Simulation summary

- Gd5Y3O12(111) surface in I212121, terminated by 3 O over 3 O and 3 O, from the bulk band edges: DFT-r2SCAN surface electron affinity 1.77 eV
- Ca5Ge2As6 in Pbam: r²SCAN with spin–orbit coupling valence spin splitting 0.00 meV, valence spin splitting coefficient α 0.00 eV Å, conduction spin splitting 0.00 meV, conduction spin splitting coefficient α 0.00 eV Å
- ordered Cd0.5Zn0.5SiAs2 in I-4: DFT-r2SCAN isochoric specific heat at 298 K 0.338 J/(g K)
- Tl (0001) on top of ZrSi (111) (FeB type): r²SCAN+rVV10 work of separation 1.37 J/m², work of adhesion (at most twice the metal's surface energy) 0.94 J/m², contact angle 0 degrees, spacing 1.88 Å
- SrPbF4 in P4/mmm: DFT-r2SCAN calculated least direct gap 5.45 eV, calculated band gap with spin-orbit coupling 4.38 eV
- NiPdIn4 in P4/mmm: DFT-r2SCAN lowest optical phonon at the zone centre (negative if imaginary) 80.36 cm⁻¹
- Sn4Bi in R-3m: r²SCAN+rVV10 colour CIELAB (L*) 93, colour CIELAB (a*) -1, colour CIELAB (b*) -1, colour CIELAB (C*) 1
- CsPuH2F6 in C2/c: DFT-HSE06 calculated least direct gap 3.65 eV
- ordered SrIn0.8Al0.2 in P4/mmm: DFT-r2SCAN plasma frequency 5.35 eV, rms Fermi velocity 8.53 ×10⁵ m/s, resistivity times mean free path 15.1 ×10⁻¹⁶ Ω m², lowest plasma frequency 5.11 eV, highest plasma frequency 5.47 eV, resistivity times mean free path along best axis 14.2 ×10⁻¹⁶ Ω m²
- Mg8Ag2Sn in C2/m: DFT-r2SCAN resistivity times mean free path along worst axis 19.1 ×10⁻¹⁶ Ω m²
- HfTi3Si2C6 in P3m1: ωB97X calculated smallest direct gap 5.711 eV
- Rb2SnSb in Pbcm: r²SCAN+rVV10 electrons per atom (filled shells, Rb 4p) 6.0, band centre from the Fermi level (filled shells, Rb 4p) -13.07 eV, electrons per atom (filled shells, Sn 5s) 1.7, band centre from the Fermi level (filled shells, Sn 5s) -7.23 eV, electrons per atom (filled shells, Sn 5p) 2.7, band centre from the Fermi level (filled shells, Sn 5p) -2.80 eV
- double perovskite Sr2NdTaO6, Sr-on-Nd antisite defect: r²SCAN with HSE06 band edges (remark: 4f levels left out) transition level above valence band (0/-1) 1.07 eV, transition level below conduction band (0/-1) 4.20 eV
- ilmenite-type ZnGeO3 in R-3, (0001) surface, ending in Zn over 3 O: DFT-r2SCAN surface energy 0.62 J/m²
- Pr3Au3Sb4 in I-43d, 121Sb Mössbauer spectrum: r²SCAN+rVV10 isomer shift against InSb (Sb) 0.42 mm/s, quadrupole coupling (Sb) 10.22 mm/s, field gradient Vzz (Sb) -23.3 ×10²¹ V/m², field gradient's asymmetry (Sb) 0.00
- Cs5AgBi2 in R-3m: r²SCAN+rVV10 electron mass (in the ab plane) 0.20 m_e, electron mass (along c) 0.19 m_e
- rock-salt SnTe in Fm-3m: DFT-r2SCAN bulk modulus 44 GPa [lab value: bulk modulus 43.3 GPa (cubic, single crystal, 250 K, from single-crystal elastic constants)]
- C16H28MnN10O10 in P-1: r²SCAN+rVV10 distance to the next valence band of its spin 0.27 eV, distance to the valence top of the other spin 1.59 eV
- Pd2AgZn in P4/mmm: DFT-r2SCAN formation energy -0.38 eV per atom
- ScGaCr2O6 in R3: r²SCAN+U rms displacement at 298 K (Sc, c) 0.064 Å, rms displacement at 298 K (Sc, perpendicular to c) 0.060 Å, rms displacement at 298 K (Ga, c) 0.062 Å, rms displacement at 298 K (Ga, perpendicular to c) 0.057 Å, rms displacement at 298 K (Cr, c) 0.055 Å, rms displacement at 298 K (Cr, perpendicular to c) 0.052 Å
- PbGeAs2 in I-42d: DFT-HSE06 lowest optical phonon at the zone centre (negative if imaginary) 35.57 cm⁻¹
- Mg2Al4B2O11 in C2/c: DFT-r2SCAN volume 9.0 Å³ per atom
- ZnSnAs2 in R3m, start: HSE06: G0W0 from HSE06 with spin-orbit coupling margin of the class by G0W0 0.12 eV, inversion energy by G0W0 (negative if inverted) -0.12 eV, lasting inversion energy by G0W0 -0.12 eV
- LiAgPtF6 in P-31c: DFT-r2SCAN calculated band gap 2.08 eV